Computed values

With r2SCAN+U, we obtain for CaFe$_3$O$_5$(001) surface in #63 (outermost layer half a plane of Fe, subsurface O) a moment within spheres of topmost atoms (Fe) of 3.22 μB.

With r²SCAN, we obtain for Sc$_5$HfAg$_4$ in #123 (remark: metallic, and in good metals electrons carry most of the heat) a bulk over shear modulus of 2.25, a longitudinal sound speed of 4.51 km/s, a transverse sound speed of 2.38 km/s, a mean sound speed of 2.66 km/s, a Debye temperature of 289 K and a minimum lattice thermal conductivity of 0.69 W/(m K).

Calculations on Ta$_2$WTe$_4$Se$_2$ in #156 with r2SCAN+rVV10 yield a spin polarisation of current of 0.0 %.

Calculations on HfZrTiS6 in Cm with LDA (remark: doubtful) yield a mean electron mass of 0.68 electron masses.

Calculations on B$_4$NAsSb$_2$ in #38 with MACE-MPA-0 (machine-learned potential) yield a volume of 14.2 Å³ per atom.

With r²SCAN, we obtain for V$_\text{Co}$[0] (site 3 of 3) in Co$_5$Ge in #65 (36 atoms/cell) a density of states within about 0.4 eV of the Fermi level of 0.720 states/eV per atom, a spin polarisation near the Fermi level of -54.88 %, a net spin moment of the cell of 49.56 μB and a largest spin moment on one atom of 1.862 μB.

Calculations on L12 CrNi$_3$ with r²SCAN yield an energy of formation of 0.02 eV per atom.

With r²SCAN, we obtain for Ta2NiP in P21/m a bulk modulus of 249 GPa.

With PBEsol with spin–orbit coupling, we obtain for C15 LaIr$_2$ a resistivity at 300 K of 120.0 μΩ cm.

With r²SCAN, we obtain for BaRuVO$_6$ in #149 (remark: has imaginary modes) a most imaginary phonon frequency of -132 cm-1 and a highest phonon frequency of 700 cm-1.

With r²SCAN, we obtain for As3P in Cmcm a unscreened plasma energy of free electrons of 2.83 eV, a least unscreened plasma energy over polarisations of 1.67 eV, a lowest plasmon of 18.97 eV, a sunlight absorbed by an opaque piece of 44 % and a width of hyperbolic range of 0.07 eV.

Calculations on Cl on F's site in α-KHF2 in I4/mcm with r2SCAN with HSE06 band edges yield a zero phonon line (electron capture at charge +2) of 7.46 eV, a relaxation energy (electron capture at charge +2) of 5.01 eV, a mean phonon energy (electron capture at charge +2) of 66 meV, a lower bound on the Huang Rhys factor (electron capture at charge +2) of 75.4 and an emission peak if radiative (electron capture at charge +2) of 2.44 eV.